We ran PBEsol on tetragonal HfPd4Au4 (I4/mmm, No. 139) and found that its cell volume V (Z = 2) is 288.4 Å³.
We ran r2SCAN on trigonal Pt3Ga2Al4 (P-3m1, No. 164) and found that its cell volume V is 154.9 Å³, its number of atoms in the cell is 9 and its volume per atom is 17.21 Å³.
We ran HSE06 on tetragonal YNbO4 (I41/a) and found that its cell volume V (Z = 4) is 294.9 Å³.
We ran HSE06 on rhombohedral Li6UO6 (R-3m, No. 166) and found that its cell volume V (hexagonal axes, 39 atoms) is 442.3 Å³.
We ran r²SCAN+rVV10 on rhombohedral CuAsF6 (R-3, No. 148) and found that its cell volume V (hexagonal axes, 24 atoms) is 290.6 Å³ and its volume per atom is 12.11 Å³.
When orthorhombic Cd2MgS2Te (Imm2, No. 44) is calculated with r2SCAN, the cell volume V is 331.8 Å³, the number of formula units Z is 2 and the volume per atom is 27.65 Å³.
When monoclinic Bi3SbSe2Te4 (Cm, No. 8) is calculated with PET-MAD-S 1.6 (machine-learned potential), the cell volume V is 677.2 Å³, the number of atoms in the cell is 20 and the volume per atom is 33.86 Å³.
When trigonal WSSe (P3m1, No. 156) is calculated with MACE-MPA-0+D3(BJ) (machine-learned potential), the cell volume V (Z = 4) is 230.7 Å³.
When cubic SrAg4In (F-43m, No. 216) is calculated with PET-OMat-S (machine-learned potential), the cell volume V (Z = 4) is 532.6 Å³.
We ran WC on Ruddlesden-Popper Sr2SnO4 (I4/mmm) and found that its cell volume V is 210.6 Å³ and its number of atoms in the cell is 14.
When cubic Rb2LiGdBr6 (Fm-3m, No. 225) is calculated with r²SCAN+rVV10, the cell volume V (40 atoms) is 1297 Å³.
When Cs2HfW3O12 (C2) is calculated with r2SCAN, the cell volume V is 574.2 Å³, the number of atoms in the cell is 36 and the volume per atom is 15.95 Å³.
When gamma-Si3N4 is calculated with PET-OMat-S (machine-learned potential), the cell volume V is 472.2 Å³, the number of atoms in the cell is 56 and the volume per atom is 8.432 Å³.
When tetragonal SrPrTeBr3 (P4mm, No. 99) is calculated with r²SCAN+rVV10, the cell volume V is 180.9 Å³ and the number of formula units Z is 1.
We ran r2SCAN on orthorhombic Ca2TiO4 (Pbam, No. 55) and found that its cell volume V (Z = 2) is 169.3 Å³.
When rhombohedral MgZnGa4O8 (R3m, No. 160) is calculated with PBEsol, the cell volume V (hexagonal axes) is 431.4 Å³, the number of formula units Z is 3 and the volume per atom is 10.27 Å³.
We ran r²SCAN+rVV10 on tetragonal Y4GeS3 (I4/mmm, No. 139) and found that its cell volume V is 353.0 Å³ and its number of formula units Z is 2.
When orthorhombic AlB3As4 (Imm2, No. 44) is calculated with GFN1-xTB (tight binding) (remark: doubtful: it relaxed to a cell whose proportions differ from the given one's by over 8%), the cell volume V is 276.0 Å³ and the number of atoms in the cell is 16.
We ran PET-MAD-S 1.6+D3(BJ) (machine-learned potential) on monoclinic Al3In2As2Sb3 (Cm, No. 8) and found that its cell volume V is 569.5 Å³ and its number of atoms in the cell is 20.
We ran HSE06 on rhombohedral Si3Te2O12 (R-3, No. 148) and found that its cell volume V (hexagonal axes) is 1362 Å³ and its number of formula units Z is 6.
When rhombohedral RhPdO2 (R-3m, No. 166) is calculated with PBEsol, the cell volume V (hexagonal axes, Z = 3) is 141.6 Å³.
We ran PET-OMat-S (machine-learned potential) on orthorhombic Zr2RuSi2 (Immm, No. 71) and found that its cell volume V is 168.5 Å³ and its number of formula units Z is 2.
We ran PET-OMAD-S (machine-learned potential) on orthorhombic InCl (Cmcm, No. 63) and found that its cell volume V is 221.7 Å³, its number of atoms in the cell is 8 and its volume per atom is 27.71 Å³.
When monoclinic Sc3Se2O2 (C2/m, No. 12) is calculated with N12, the cell volume V (Z = 2) is 223.7 Å³.
When monoclinic Sn3S4Se2 (C2/m, No. 12) is calculated with PBE+D3(BJ), the cell volume V (18 atoms) is 424.6 Å³.
When rhombohedral CsKO8Cl2 (R-3m, No. 166) is calculated with r2SCAN, the cell volume V (hexagonal axes) is 610.0 Å³, the number of atoms in the cell is 36 and the volume per atom is 16.95 Å³.
We ran r2SCAN on hexagonal AlRhZrO5 (P63mc, No. 186) and found that its cell volume V is 169.4 Å³ and its number of atoms in the cell is 16.
When RhBe (Pm-3m) is calculated with r2SCAN, the cell volume V is 21.12 Å³ and the number of formula units Z is 1.
When monoclinic Na4K2I5Cl (C2/m, No. 12) is calculated with HSE06, the cell volume V is 858.6 Å³, the number of formula units Z is 2 and the volume per atom is 35.78 Å³.
When hexagonal SrNiPt3B (P6/mmm, No. 191) is calculated with r2SCAN, the cell volume V (Z = 2) is 190.8 Å³ and the volume per atom is 15.90 Å³.
When wurtzite CuCl (P63mc) is calculated with CHGNet 0.3.0+D3(BJ) (machine-learned potential), the cell volume V (Z = 2) is 74.81 Å³.
When cubic Ti3Sn (Pm-3m, No. 221) is calculated with PBE, the cell volume V is 72.32 Å³ and the number of formula units Z is 1.